Calculated properties

Task: estimate the r2SCAN result for Sr3Ni4Ir2 (C2/m).
Answer: convex hull distance ΔE_hull 33 meV atom⁻¹, cohesive energy of the solid 4.39 eV atom⁻¹, electronic density of states at the Fermi level N(EF) 0.58 per eV per atom, band-structure Sommerfeld coefficient γ_band 12.33 mJ/(mol K²), mass per unit volume 8.13 g/cc and formation energy E_f calculated with spin–orbit coupling (SOC) -0.142 eV atom⁻¹

Q: What does r2SCAN give for Au14GaGe (Amm2)?
A: The convex hull distance ΔE_hull is 58 meV atom⁻¹, the cohesive energy of the solid is 3.39 eV atom⁻¹, the electronic density of states at the Fermi level N(EF) is 0.25 per eV per atom, the band-structure Sommerfeld coefficient γ_band is 9.4 mJ/(mol K²), the mass per unit volume is 17.2 g/cc and the formation energy E_f calculated with spin–orbit coupling (SOC) is 0.029 eV atom⁻¹.

Task: estimate the PBEsol+DMFT result for La2Cu2O5 (C2/m) (remark: doubtful: the run may have ended in a false, metastable or unconverged electronic or spin state).
Answer: Sommerfeld parameter γ 20.430 mJ/(mol K²)

Q: What does PET-OMAD-S (machine-learned potential) give for PbSn2Se3 (P-3m1)?
A: The lowest optical phonon frequency at Γ (imaginary shown as negative) is 34.57 cm^-1, the average linear thermal expansion coefficient at 300 K is 30.01 10⁻⁶/K, the CTE perpendicular to c at 300 K is 33.34 10⁻⁶/K, the linear thermal expansion coefficient parallel to the c axis at 300 K is 23.35 10⁻⁶/K, the mode-averaged Grüneisen parameter at T = 300 K is 2.864 and the isobaric heat capacity Cp at T = 300 K is 158.82 J/(mol K).

Task: estimate the r2SCAN result for Ca3MgSc3Se8 (R-3m).
Answer: convex hull distance ΔE_hull 49 meV atom⁻¹, cohesive energy of the solid 4.68 eV atom⁻¹, electronic density of states at the Fermi level N(EF) 0.25 per eV per atom, band-structure Sommerfeld coefficient γ_band 9.0 mJ/(mol K²) and mass per unit volume 4.21 g/cc

Task: estimate the PBEsol result for GaAl2PSb2 (P3m1).
Answer: entropy at 298.15 K 188.88 J/(mol K)

Task: estimate the r2SCAN result for CaRhPdP2 (I-4m2).
Answer: convex hull distance ΔE_hull 63 meV atom⁻¹, cohesive energy of the solid 4.64 eV atom⁻¹, electronic density of states at the Fermi level N(EF) 0.47 per eV per atom, band-structure Sommerfeld coefficient γ_band 5.55 mJ/(mol K²) and mass per unit volume 6.45 g/cc

Q: What does r2SCAN give for CaFe2Si2 (I4/mmm)?
A: The entropy of lattice vibrations at 50 K is 5.0 J/(mol K), the entropy of lattice vibrations at 100 K is 28.0 J/(mol K), the entropy of lattice vibrations at 200 K is 81.5 J/(mol K), the entropy of lattice vibrations at 298 K is 123.0 J/(mol K), the entropy of lattice vibrations at 600 K is 204.5 J/(mol K) and the entropy of lattice vibrations at 1000 K is 267.0 J/(mol K).

Task: estimate the r2SCAN result for CaCo2GeC (Cmcm).
Answer: convex hull distance ΔE_hull 96 meV atom⁻¹, cohesive energy of the solid 4.81 eV atom⁻¹, electronic density of states at the Fermi level N(EF) 0.45 per eV per atom, band-structure Sommerfeld coefficient γ_band 5.30 mJ/(mol K²) and mass per unit volume 5.95 g/cc

Task: estimate the r2SCAN result for Sr4Zn2Ga (R-3m).
Answer: convex hull distance ΔE_hull 68 meV atom⁻¹, cohesive energy of the solid 2.05 eV atom⁻¹, electronic density of states at the Fermi level N(EF) 0.74 per eV per atom, band-structure Sommerfeld coefficient γ_band 12.11 mJ/(mol K²) and mass per unit volume 3.88 g/cc

Task: estimate the PBEsol+DMFT result for Ru3Ir8 (C2/m).
Answer: Sommerfeld parameter γ 21.60 mJ/(mol K²)

Q: What does r2SCAN+U give for FeAu3O6 (C2/m)?
A: The CV at 50 K is 39 J/(mol K), the CV at 100 K is 90 J/(mol K), the CV at 200 K is 152 J/(mol K), the CV at 298 K is 189 J/(mol K), the CV at 600 K is 230 J/(mol K) and the CV at 1000 K is 242 J/(mol K).

Task: estimate the PBEsol+DMFT at 600 K with a fixed double counting result for Ti3AlN (Pm-3m).
Answer: magnetic-ion contribution to the states at the poorer edge of the DMFT gap (0 if there is no gap or a wide band sets it) 0.00 % and electronic heat capacity coefficient by DMFT 11.85 mJ/(mol K²)

Task: estimate the self-consistent phonons (a learned potential corrected by r2SCAN, on DFT's structure as the potential relaxed it when warm) result for K3NO4 (Pnma).
Answer: onset temperature of phonon stability (SCPH, ML potential corrected to r²SCAN) 0.0 K, anharmonicity score at 300 K for classical nuclei from SCPH with an r²SCAN-corrected ML potential 0.24, static-limit frequency of the lowest-lying mode that doubles the unit cell, from SCPH at 300 K with a machine-learned potential corrected to the r2SCAN level 44 cm^-1, static frequency of the lowest Γ-point optical phonon at 300 K from SCPH with an r2SCAN-corrected potential 68 cm^-1, static frequency of the softest supercell mode at 300 K from SCPH with an r2SCAN-corrected MLIP 44 cm^-1 and vibrational entropy at 300 K by SCPH in a potential corrected to r2SCAN 189.6 J/(mol K)

Q: What does r2SCAN give for Sc5Au2In4 (Pbam)?
A: The convex hull distance ΔE_hull is 0.0 meV atom⁻¹, the cohesive energy of the solid is 4.02 eV atom⁻¹, the electronic density of states at the Fermi level N(EF) is 0.55 per eV per atom, the band-structure Sommerfeld coefficient γ_band is 14.2 mJ/(mol K²), the mass per unit volume is 7.63 g/cc and the formation energy E_f calculated with spin–orbit coupling (SOC) is -0.714 eV atom⁻¹.

Q: What does PET-MAD, harmonic, on a structure that the potential relaxed and DFT didn't give for Zr3O2 (Cmc21)?
A: The first phononic band gap edge ratio from a machine-learned interatomic potential (upper/lower, 1 when there is no gap) is 1.04, the vibrational zero-point energy calculated with a machine learning force field is 50.7 meV atom⁻¹ and the S_vib (298 K, MLIP) is 114.5 J/(mol K).

Task: estimate the r2SCAN result for Pd-substituted Co2Zn11 (2 of 4 Co sites).
Answer: excess volume relative to the pure elements -3.74 %, formation enthalpy ΔHf -0.1706 eV/atom and reaction energy for formation from competing phases -0.0323 eV/atom

Task: estimate the PBEsol+DMFT result for V3Cr3Sb2 (R32) (pressurized to 20 GPa).
Answer: Sommerfeld parameter γ 18.336 mJ/(mol K²)

Q: What does r2SCAN+DMFT at 600 K with a fixed double counting, paramagnetic give for alpha-MoB2 (P6/mmm)?
A: The calculated paramagnetic-phase band gap from dynamical mean-field theory is 0.0 eV, the DFT+DMFT mass enhancement factor is 1.15, the linear specific-heat coefficient γ (DMFT, per f.u.) is 4.0 mJ/(mol K²), the max. local √⟨m_z²⟩ (DMFT) is 1.74 Bohr magnetons and the largest long-lived local moment along one axis in paramagnetic DMFT is 0.16 Bohr magnetons.
As measured, it has a band gap of 0 eV (hexagonal, metallic, no gap). As measured, MoB2 (phase not stated) has a Sommerfeld coefficient of 3.39 mJ/(mol K²).

Task: estimate the r2SCAN+rVV10 result for Ba6As2PS (P21/c).
Answer: convex hull distance ΔE_hull 90 meV atom⁻¹, cohesive energy of the solid 4.03 eV atom⁻¹, electronic density of states at the Fermi level N(EF) 0.33 per eV per atom, band-structure Sommerfeld coefficient γ_band 7.7 mJ/(mol K²) and mass per unit volume 4.48 g/cc

Task: estimate the r2SCAN result for BaMg2Ge2 (I4/mmm).
Answer: convex hull distance ΔE_hull 0.0 meV atom⁻¹, cohesive energy of the solid 3.20 eV atom⁻¹, electronic density of states at the Fermi level N(EF) 0.17 per eV per atom, band-structure Sommerfeld coefficient γ_band 2.05 mJ/(mol K²) and mass per unit volume 4.45 g/cc

Task: estimate the r2SCAN result for Ca2MgPt4Zn3 (P-4m2).
Answer: convex hull distance ΔE_hull 54 meV atom⁻¹, cohesive energy of the solid 4.09 eV atom⁻¹, electronic density of states at the Fermi level N(EF) 0.33 per eV per atom, band-structure Sommerfeld coefficient γ_band 7.7 mJ/(mol K²), mass per unit volume 9.58 g/cc and formation energy E_f calculated with spin–orbit coupling (SOC) -0.756 eV atom⁻¹

Task: estimate the PBEsol+DMFT result for Nb2Ta2CN2 (Imm2).
Answer: Sommerfeld parameter γ 7.707 mJ/(mol K²)

Q: What does PBEsol+DMFT give for Rh2NiAl3 (P4/mmm)?
A: The Sommerfeld parameter γ is 7.194 mJ/(mol K²).

Task: estimate the r2SCAN, harmonic, at constant volume result for Ti5CN4 (R-3m).
Answer: r²SCAN-calculated harmonic lattice heat capacity Cv at 298 K 181 J/(mol K)

Q: What does r2SCAN, harmonic give for GeSi2N4 (Fd-3m)?
A: The upper-to-lower edge frequency ratio of the lowest phonon band gap (r2SCAN, 1 if no gap) is 1, the r2SCAN ZPE is 105.4 meV atom⁻¹ and the DFT (r2SCAN) vibrational entropy at T = 298 K is 63.0 J/(mol K).

Q: What does r2SCAN give for amorphous Ni–P (81 at.% Ni and 19 at.% P) (remark: a learned potential made the glass)?
A: The S_vib(300 K) is 3.48 k_B per atom and the zero-point energy is 39.9 meV atom⁻¹.

Task: estimate the r2SCAN+rVV10 result for Cs3RhO3 (Cmcm).
Answer: entropy of lattice vibrations at 50 K 56.7 J/(mol K), entropy of lattice vibrations at 100 K 123.2 J/(mol K), entropy of lattice vibrations at 200 K 212.8 J/(mol K), entropy of lattice vibrations at 298 K 272.3 J/(mol K), entropy of lattice vibrations at 600 K 385.7 J/(mol K) and entropy of lattice vibrations at 1000 K 472.5 J/(mol K)

Q: What does r2SCAN, harmonic, at constant volume give for wurtzite-stannite Cu2MgSiSe4?
A: The r²SCAN-calculated harmonic lattice heat capacity Cv at 298 K is 184.0 J/(mol K).

Task: estimate the PBEsol+DMFT result for Ti3VC2P2 (P-6m2) (P-6m2 order with 20% unlike pairs).
Answer: Sommerfeld parameter γ 9.656 mJ/(mol K²)

Task: estimate the PBEsol+DMFT result for MoTaAlC (P-6m2).
Answer: Sommerfeld parameter γ 3.856 mJ/(mol K²)

Task: estimate the r2SCAN result for La4Mg5Co2 (P2/m).
Answer: convex hull distance ΔE_hull 140 meV atom⁻¹, cohesive energy of the solid 3.05 eV atom⁻¹, electronic density of states at the Fermi level N(EF) 0.76 per eV per atom, band-structure Sommerfeld coefficient γ_band 19.7 mJ/(mol K²) and mass per unit volume 4.45 g/cc